We ran CHGNet 0.3.0 (machine-learned potential) on ordered In<sub>0.5</sub>Al<sub>0.5</sub>Sb (space group No. 156) and found that its volume of the conventional unit cell is 132.6 Å³, its number of atoms in the cell is 4 and its volume per atom is 33.16 Å³. We ran rigid-ion Morse (force field) on Ti<sub>2</sub>GeO<sub>6</sub> (space group No. 21) and found that its volume of the conventional unit cell (18 atoms) is 332.5 Å³. When Cr<sub>2</sub>MoTaC<sub>2</sub> (space group No. 6) is calculated with r²SCAN+rVV10, the volume of the conventional unit cell is 68.24 Å³ and the number of atoms in the cell is 6. When KHg2F5 (space group Immm) is calculated with r2SCAN, the volume of the conventional unit cell (Z = 2) is 247.5 Å³ and the volume per atom is 15.47 Å³. When PdZrSi (space group No. 216) is calculated with r2SCAN, the volume of the conventional unit cell (Z = 4) is 224.4 Å³ and the volume per atom is 18.70 Å³. We ran r²SCAN+rVV10 on LiTlAgCl3 (space group P21/m, monoclinic) and found that its volume of the conventional unit cell (Z = 2) is 281.9 Å³ and its volume per atom is 23.49 Å³. We ran vdW-DF3-opt1 on AlYMgGe<sub>2</sub> (space group No. 156) and found that its volume of the conventional unit cell is 106.8 Å³ and its number of atoms in the cell is 5. When SiSn (space group No. 119) is calculated with PBE, the volume of the conventional unit cell is 87.52 Å³ and the number of formula units Z is 2. We ran PBE on NbTaC<sub>2</sub> (space group No. 187) and found that its volume of the conventional unit cell is 52.87 Å³ and its number of formula units Z is 1. We ran r2SCAN on Co<sub>2</sub>LaNaO<sub>6</sub> (space group No. 4) and found that its volume of the conventional unit cell is 213.8 Å³ and its number of atoms in the cell is 20. When Ni<sub>2</sub>La<sub>2</sub>I (space group No. 187) is calculated with r2SCAN, the volume of the conventional unit cell is 130.6 Å³, the number of formula units Z is 1 and the volume per atom is 26.11 Å³. When Ba2ZnAsSb (space group P21/m) is calculated with HSE06, the volume of the conventional unit cell is 354.7 Å³, the number of formula units Z is 2 and the volume per atom is 35.47 Å³. We ran r2SCAN on Tl<sub>2</sub>PBi (space group No. 122) and found that its volume of the conventional unit cell is 539.8 Å³ and its number of formula units Z is 4. We ran PET-OMAD-S (machine-learned potential) on In<sub>3</sub>SbS<sub>3</sub> (space group No. 161) and found that its volume of the conventional unit cell (hexagonal axes) is 1031 Å³ and its number of atoms in the cell is 42. We ran HSE06 on Au<sub>3</sub>Ta (space group No. 59) and found that its volume of the conventional unit cell is 137.4 Å³, its number of atoms in the cell is 8 and its volume per atom is 17.18 Å³. When Sn (space group No. 189) is calculated with LAK, the volume of the conventional unit cell (9 atoms) is 271.4 Å³. We ran r2SCAN on Sc<sub>8</sub>AsP<sub>3</sub>Sb<sub>4</sub> (space group No. 139) and found that its volume of the conventional unit cell (32 atoms) is 717.7 Å³. We ran r2SCAN on Pd<sub>7</sub>W (space group No. 225) and found that its volume of the conventional unit cell (32 atoms) is 475.5 Å³ and its volume per atom is 14.86 Å³. When Ru<sub>2</sub>Si (space group No. 62) is calculated with r2SCAN, the volume of the conventional unit cell is 155.9 Å³ and the number of formula units Z is 4. We ran MACE-MPA-0+D3(BJ) (machine-learned potential) on C<sub>7</sub>H<sub>8</sub>O<sub>2</sub>Te (space group No. 2) (remark: doubtful: it relaxed to a cell whose proportions differ from the given one's by over 8%) and found that its volume of the conventional unit cell (Z = 2) is 430.8 Å³ and its volume per atom is 11.97 Å³. When Zr<sub>2</sub>PbBaO<sub>6</sub> (space group No. 123) is calculated with MACE-MPA-0 (machine-learned potential), the volume of the conventional unit cell is 151.7 Å³, the number of formula units Z is 1 and the volume per atom is 15.17 Å³. When Sb<sub>2</sub>GaP<sub>2</sub>As (space group No. 156) is calculated with PET-MAD-S 1.6 (machine-learned potential) (remark: doubtful: it relaxed to a cell whose proportions differ from the given one's by over 8%), the volume of the conventional unit cell is 179.4 Å³ and the number of formula units Z is 1. When TaLiO<sub>2</sub> (space group No. 194) is calculated with r²SCAN+rVV10, the volume of the conventional unit cell is 75.12 Å³, the number of atoms in the cell is 8 and the volume per atom is 9.390 Å³. We ran rVV10 on SnW<sub>2</sub>Te<sub>4</sub>Se<sub>2</sub> (space group No. 156) and found that its volume of the conventional unit cell is 246.3 Å³ and its number of formula units Z is 1.